DFT results

1. calcium cerium vanadium oxide Ca<sub>3</sub>CeV<sub>4</sub>O<sub>12</sub> (space group No. 6): HSE06 size of the largest magnetic moment inside any vanadium atomic sphere 1.01 μ_B, size of the largest magnetic moment inside any cerium atomic sphere 0.91 μ_B
2. SrTi<sub>4</sub>(AsO<sub>4</sub>)<sub>6</sub> (space group No. 148): r²SCAN E<sub>hull</sub> 0.0 meV/atom, cohesive energy E<sub>c</sub> 5.19 eV per atom, theoretical density 3.75 g/cm^3